First-principles data

Calculations on intermetallic Pt2PdCo3 [P3m1, No. 156] with SevenNet-l3i5 (machine-learned potential) yield an elastic constant C44 of 16.14 GPa, a Poisson's ratio (Hill) of 0.416, a vL (polycrystal) of 4.212 km/s, a S-wave velocity of the polycrystalline material of 1.597 km/s and a θD from the mean sound velocity of 225.3 K. With r2SCAN+rVV10, we obtain for Ba3BPS7 [Pnma, No. 62] a centroid of the Ba-projected phonon DOS of 81 1/cm, a centroid of the B-projected phonon DOS of 629 1/cm, a centroid of the P-projected phonon DOS of 416 1/cm and a centroid of the S-projected phonon DOS of 230 1/cm. Calculations on Cmcm ZrSi2(021) on R-3m TlBiS2(0001) with r2SCAN+rVV10 (remark: this method failed a lab check: work of separation) yield a work of interfacial separation of 0.41 J/m2. Calculations on Ca2Ge7O16 [P-4b2, No. 117] with r2SCAN meta-GGA yield a highest infrared-active longitudinal optical mode frequency of 883 1/cm. Calculations on TiSeS [P2/m] with r2SCAN+rVV10 yield a Ti 3d contribution to N(EF) in states per eV per Ti atom of 0.18, a Se 4p contribution to N(EF) in states per eV per Se atom of 0.066 and a S 3p contribution to N(EF) in states per eV per S atom of 0.034. With r2SCAN meta-GGA, we obtain for intermetallic Fe7Ir [P4/mmm, No. 123] a logarithmic volume derivative of the magnetic moment of 0.60 and a bulk modulus under hydrostatic loading of 188 GPa. Calculations on cesium nickel palladium fluoride (Cs2Ni3PdF12) [R-3m, No. 166] with r2SCAN+U yield a hole effective mass in the ab plane of 2.0 m0. Calculations on BeZnSn2As4 [I-42m] with r2SCAN meta-GGA yield an electron effective mass m* of 0.13 m0. Calculations on strontium zinc iridium oxide (Sr3ZnIrO6) [C2/c, No. 15] with r2SCAN meta-GGA yield an elastic stiffness constant C11 of 189 GPa, an elastic stiffness constant C12 of 65.3 GPa, an elastic stiffness constant C13 of 95.8 GPa, an elastic stiffness constant C22 of 198 GPa, an elastic stiffness constant C23 of 76.4 GPa and an elastic stiffness constant C33 of 200 GPa. With r2SCAN+U, we obtain for calcium copper oxide (CaCu2O4) [I41/amd, No. 141] a calculated direct gap Eg^dir of 1.59 eV. With r2SCAN+rVV10, we obtain for Y5AlTe4 [I4/m] (remark: metallic, and in good metals electrons carry most of the heat) a Pugh ratio (K/G) of 1.73, a longitudinal sound velocity vL of 4.42 km/s, a shear sound velocity of 2.53 km/s, an average sound velocity of 2.81 km/s, a ΘD of 272 K and a κL,min of 0.56 W m⁻¹ K⁻¹. Calculations on calcium copper plutonium oxide (CaCuPu2O8) [Cmmm, No. 65] with r2SCAN meta-GGA yield an E_above_hull of 121 meV per atom, an energy of cohesion of 5.36 eV/atom, a density of 7.59 g/cm³ and a formation energy per atom including spin-orbit coupling of -2.505 eV/atom. Calculations on CuV2O6 [Pbam] with r2SCAN+U+rVV10 yield a net magnetization of 0.0 μ_B/atom. Calculations on bismuth telluride (0001) (R-3m)/silicon(111) (Fd-3m), fit 3 with r2SCAN+rVV10 with HSE06 band edges yield a valence band discontinuity ΔEv (positive if higher in Bi2Te3) of -0.286 eV and a conduction band discontinuity ΔEc (positive if higher in Bi2Te3) of -1.14 eV. Calculations on the MoSSe/molybdenum disulfide vdW heterojunction with r2SCAN+rVV10 yield a binding energy between the layers of 17.75 meV/Å², an interlayer spacing of 3.489 Å and an interface dipole Δ of -0.063 eV. Calculations on palmierite-type Ba3P2O8 (strained +2.25% in shear between [1-100] and [11-20]) with SevenNet-l3i5+D3(BJ) (machine-learned potential) yield a strain energy per atom of 0.721 meV per atom and a shear stress of 0.690 GPa. Calculations on Ra4AcIr3O12 [C2/m] with r2SCAN meta-GGA yield a net magnetization of 0.0 μ_B/atom. Calculations on LuMn2Ge2 [I4/mmm] with r2SCAN meta-GGA yield a L* (CIELAB colour) of 73, a CIELAB a* (+ red, − green) of 0.00, a CIE b* of -1 and a chroma in the CIE L*a*b* colour space of 1. Calculations on the point defect V(Y)^{×} in yttrium uranium oxide (Y6UO12) [R-3, No. 148] (38-atom supercell, referenced to the pure elements) with PET-OMat-S (machine-learned potential) yield an energy of formation of 13.1 eV. Calculations on rubidium barium copper selenide (Rb6Ba4Cu12Se13) [Im-3, No. 204] with r2SCAN+rVV10 yield an E_above_hull of 26 meV per atom, an energy of cohesion of 3.82 eV/atom and a density of 5.40 g/cm³. Calculations on the point defect C(P) in ordered AlAs0.5P0.5 [P-4m2, No. 115] with r2SCAN with HSE06 band edges yield a (0/−) level relative to the valence band maximum of 0.07 eV and a (0/−) level's depth below the conduction band minimum of 1.85 eV. Calculations on Hf3Pd2AuAl3 [P-62m] with r2SCAN meta-GGA yield an abs(CQ) for Pd of 21.1 MHz, a max. NQR freq. (Pd) of 6.33 MHz, a Vzz(Al) of -1.01 ×10²¹ V/m², an asymmetry parameter η of the Al EFG tensor of 0.19, an abs(CQ) for Al of 3.57 MHz and a max. NQR freq. (Al) of 1.06 MHz. With MACE-MPA-0 (machine-learned potential), we obtain for ZrHfCN [I-4m2] an isotropic shear modulus μ (Hill approximation) of 187.6 GPa, a polycrystalline Young's modulus (Hill) of 460.0 GPa, an elastic constant C11 of 568.7 GPa, an elastic constant C12 of 142.0 GPa, an elastic constant C13 of 137.1 GPa and an elastic constant C33 of 546.9 GPa. With r2SCAN+rVV10, we obtain for Fm-3m LaN(100) on F-43m SiC(100) a minimum atom–atom distance between film and substrate of 1.70 Å.